DFT results

Within PBEsol, Ta2ZrC2Si [I4mm] is found to have a unit-cell volume (12 atoms) of 167.2 Å³ and a volume per atom of 13.94 Å³.